DFT results

According to DFT (r2SCAN), Cu$_2$Mg$_2$CaSi$_2$ (R$\bar{3}$m) has a main component V$_{zz}$ of the EFG tensor at Ca of -0.47 ×10²¹ V/m², an EFG asymmetry parameter η at the Ca site of 0.00, an unsigned quadrupole coupling constant (QCC) of Ca of 0.463 MHz, a highest ν$_{NQR}$(Ca) of 0.099 MHz, a main component V$_{zz}$ of the EFG tensor at Mg of 0.57 ×10²¹ V/m² and an EFG asymmetry parameter η at the Mg site of 0.00.
At the DFT (r2SCAN) level, Mg2Co2Ga (P4/mbm) shows a main component V$_{zz}$ of the EFG tensor at Mg of 1.72 ×10²¹ V/m², an EFG asymmetry parameter η at the Mg site of 0.57, an unsigned quadrupole coupling constant (QCC) of Mg of 8.27 MHz, a highest ν$_{NQR}$(Mg) of 2.35 MHz, a main component V$_{zz}$ of the EFG tensor at Co of 5.41 ×10²¹ V/m² and an EFG asymmetry parameter η at the Co site of 0.31.
According to DFT (r2SCAN), NiY$_2$S (Cmcm) has a main component V$_{zz}$ of the EFG tensor at Ni of 3.81 ×10²¹ V/m², an EFG asymmetry parameter η at the Ni site of 0.26, an unsigned quadrupole coupling constant (QCC) of Ni of 14.9 MHz, a highest ν$_{NQR}$(Ni) of 7.54 MHz, a main component V$_{zz}$ of the EFG tensor at S of -0.55 ×10²¹ V/m² and an EFG asymmetry parameter η at the S site of 0.54.
According to DFT (r2SCAN), NaCs$_2$PO$_4$ (P2$_1$/m) has a main component V$_{zz}$ of the EFG tensor at Na of 0.54 ×10²¹ V/m², an EFG asymmetry parameter η at the Na site of 0.09, an unsigned quadrupole coupling constant (QCC) of Na of 1.37 MHz, a highest ν$_{NQR}$(Na) of 0.684 MHz, a main component V$_{zz}$ of the EFG tensor at P of -0.62 ×10²¹ V/m² and an EFG asymmetry parameter η at the P site of 0.32.
According to r²SCAN+U, BaAg2MnV2O8 (P-3) has a main component V$_{zz}$ of the EFG tensor at Ag of 6.20 ×10²¹ V/m², an EFG asymmetry parameter η at the Ag site of 0.00, a main component V$_{zz}$ of the EFG tensor at Ba of -12.8 ×10²¹ V/m², an EFG asymmetry parameter η at the Ba site of 0.00, an unsigned quadrupole coupling constant (QCC) of Ba of 73.2 MHz and a highest ν$_{NQR}$(Ba) of 36.6 MHz.
At the DFT (r2SCAN) level, RhTa$_3$Zr$_2$ (P6$_3$/mmc) shows a main component V$_{zz}$ of the EFG tensor at Zr of -4.83 ×10²¹ V/m², an EFG asymmetry parameter η at the Zr site of 0.00, an unsigned quadrupole coupling constant (QCC) of Zr of 20.6 MHz, a highest ν$_{NQR}$(Zr) of 6.17 MHz, a main component V$_{zz}$ of the EFG tensor at Ta of -7.34 ×10²¹ V/m² and an EFG asymmetry parameter η at the Ta site of 0.81.
According to DFT (r2SCAN), RhCa$_3$P$_2$ (Pnma) has a main component V$_{zz}$ of the EFG tensor at Rh of 12.6 ×10²¹ V/m² and an EFG asymmetry parameter η at the Rh site of 0.24.
According to DFT (r2SCAN), Y2TaPd9 (P4/mmm) has a main component V$_{zz}$ of the EFG tensor at Y of 0.58 ×10²¹ V/m², an EFG asymmetry parameter η at the Y site of 0.00, a main component V$_{zz}$ of the EFG tensor at Ta of -6.40 ×10²¹ V/m², an EFG asymmetry parameter η at the Ta site of 0.00, an unsigned quadrupole coupling constant (QCC) of Ta of 491 MHz and a highest ν$_{NQR}$(Ta) of 105 MHz.
At the r²SCAN+rVV10 level, InRhBa$_2$N (P4/mmm) shows a main component V$_{zz}$ of the EFG tensor at N of -5.13 ×10²¹ V/m², an EFG asymmetry parameter η at the N site of 0.00, an unsigned quadrupole coupling constant (QCC) of N of 2.54 MHz and a highest ν$_{NQR}$(N) of 1.90 MHz.
According to DFT (r2SCAN), PrSi (Pnma) has a main component V$_{zz}$ of the EFG tensor at Si of -2.93 ×10²¹ V/m² and an EFG asymmetry parameter η at the Si site of 0.67.
According to DFT (r2SCAN), Pb$_2$Au (I4/mcm) has a main component V$_{zz}$ of the EFG tensor at Pb of 5.55 ×10²¹ V/m².
At the r²SCAN+U level, Pu$_2$RbCl$_5$ (I4/mcm) shows a main component V$_{zz}$ of the EFG tensor at Rb of 0.146 ×10²¹ V/m², an EFG asymmetry parameter η at the Rb site of 0.00, an unsigned quadrupole coupling constant (QCC) of Rb of 0.470 MHz and a highest ν$_{NQR}$(Rb) of 0.235 MHz.